DFT results

Formula & Space group & Method & Result & observed \\
\hline
CaSn3S4 (calcium tin sulfide) & Pm, #6 & r2SCAN+rVV10 & hole mass (along b) 0.15 m_e; hole mass (at 13° from the normal to the bc plane) 0.17 m_e; hole mass (at 13° from c) 0.63 m_e & - \\
Li3Ce3PaS8 (lithium cerium protactinium sulfide) & R-3m, #166 & r²SCAN & hole mass (in the ab plane) 16 m_e & - \\
Rb2Sr2IrO6 (rubidium strontium iridium oxide) & C2/m, #12 & r²SCAN & hole mass (along a) 2.8 m_e; hole mass (normal to the ab plane) 47 m_e & - \\
Ca2CeThAs4 & P2/m & r2SCAN+rVV10 & hole mass (along b) 0.93 m_e; hole mass (at 5° from the normal to the ab plane) 0.98 m_e; hole mass (at 5° from a) 1.1 m_e & - \\
PbUBr6 (lead uranium bromide) & C2/c, #15 & r2SCAN+rVV10 & hole mass (along b) 37 m_e & - \\
I1 S2 Sb1 Sr1 & P21/m, #11 & r2SCAN+rVV10 & hole mass (at 6° from [101]) 0.41 m_e; hole mass (along b) 1.6 m_e; hole mass (at 17° from [10−1]) 5.0 m_e & - \\
Rb2BaFeO4 (rubidium barium iron oxide) & I-4, #82 & r2SCAN+U & hole mass (in the ab plane) 13 m_e; hole mass (along c) 13 m_e & - \\
La2MnSnO6 (lanthanum manganese tin oxide) & R-3, #148 & r2SCAN+U & hole mass (in the ab plane) 1.5 m_e; hole mass (along c) 1.4 m_e & - \\
Ga2AlTe3 (gallium aluminum telluride) & C2/m, #12 & r2SCAN+rVV10 & hole mass (at 5° from a) 0.40 m_e; hole mass (along b) 1.3 m_e; hole mass (at 5° from the normal to the ab plane) 4.8 m_e & - \\
Cu2SiO3 & Cmc21 & r²SCAN & hole mass (along c) 1.0 m_e; hole mass (along b) 4.1 m_e; hole mass (along a) 4.1 m_e & - \\
CsRbZrCl6 & P-31c & r2SCAN+rVV10 & hole mass (in the ab plane) 11 m_e; hole mass (along c) 3.0 m_e & - \\
AgPuO3 (silver plutonium oxide) & Pnma, #62 & r²SCAN & hole mass (along a) 2.2 m_e; hole mass (along c) 3.3 m_e; hole mass (along b) 11 m_e & - \\
CdTe (cadmium telluride) & P42/mnm, #136 & r2SCAN+rVV10 & hole mass (in the ab plane) 0.92 m_e; hole mass (along c) 1.0 m_e & CdTe (F-43m): hole mass = 0.72 m_e \\
Am3NbO6 (americium niobium oxide) & P21/c, #14 & r²SCAN & hole mass (along c) 6.1 m_e; hole mass (along b) 20 m_e & - \\
KLiZnP2O7 & Pmc21 & r²SCAN & hole mass (along c) 3.4 m_e; hole mass (along b) 6.0 m_e; hole mass (along a) 28 m_e & - \\
Ba2Sn3O8 (barium tin oxide) & C2/m, #12 & r²SCAN & hole mass (along b) 1.5 m_e; hole mass (along c) 2.6 m_e; hole mass (normal to the bc plane) 17 m_e & - \\
Cs5S3 (cesium sulfide) & I4/m, #87 & r2SCAN+rVV10 & hole mass (in the ab plane) 2.4 m_e; hole mass (along c) 5.8 m_e & - \\
Ac1 Fe1 O6 Te1 & P-31c, #163 & r2SCAN+U & hole mass (in the ab plane) 6.6 m_e; hole mass (along c) 7.3 m_e & - \\
Ag2 O7 S2 & P-1, #2 & r²SCAN & hole mass (at 13° from b) 2.0 m_e; hole mass (at 16° from a) 2.2 m_e; hole mass (at 7° from the normal to the ab plane) 19 m_e & - \\
Cs3ZnF5 (cesium zinc fluoride) & I4/mcm, #140 & r²SCAN & hole mass (in the ab plane) 2.0 m_e & - \\
CsK2TlI4 & P2/m & r2SCAN+rVV10 & hole mass (at 4° from the normal to the ab plane) 1.5 m_e; hole mass (along b) 3.9 m_e; hole mass (at 4° from a) 7.9 m_e & - \\
F1 N1 Na1 & P21/c, #14 & r²SCAN & hole mass (along c) 2.1 m_e; hole mass (along b) 10 m_e & - \\
2H-CuGaO2 & P63/mmc & r²SCAN & hole mass (in the ab plane) 2.4 m_e; hole mass (along c) 5.8 m_e & - \\
RbSCl3 & P-1 & r2SCAN+rVV10 & hole mass (at 13° from [10−1]) 2.2 m_e; hole mass (at 12° from the normal to the ac plane) 4.2 m_e; hole mass (at 25° from [101]) 5.6 m_e & - \\